Simulation summary

I-42d silver gallium selenide (110) deposited on I-42d magnesium germanium phosphide (110); r²SCAN+rVV10 with dielectric-dependent hybrid r²SCAN band edges (remark: not checked against measurements); valence offset (film less substrate) 0.06 eV; conduction offset (film less substrate) -0.60 eV
P63mc InN(10-10) on I4/mcm BaTe2(101); r²SCAN+rVV10 with HSE06 band edges; valence offset (film less substrate) -0.973 eV; conduction offset (film less substrate) -1.37 eV